Simulation summary

Cd₃S₂Se in C2/c by PET-OMat-S (machine-learned potential) → E_f -0.50 eV atom⁻¹
Ir₄S₃OCl₄ in P3m1 by DFT (PBEsol) (remark: doubtful: it includes the strain energy of another functional's geometry) → E_f -0.38 eV atom⁻¹
CuPt₂Cr in I4/mmm by r2SCAN meta-GGA → E_f -0.34 eV atom⁻¹
Zr₄HfN in C2/c by r2SCAN meta-GGA → E_f -0.67 eV atom⁻¹
C₅H₉CdClN₂S₃ in P-1 by r2SCAN+rVV10 → E_f -0.17 eV atom⁻¹
OsTlBr₆ in C2/c by r2SCAN+rVV10 → E_f -0.43 eV atom⁻¹
B20 RuGe by SCAN → E_f -0.36 eV atom⁻¹
Sn₂PbCaTe₄ in P2/m by rev-vdW-DF2 → E_f -0.67 eV atom⁻¹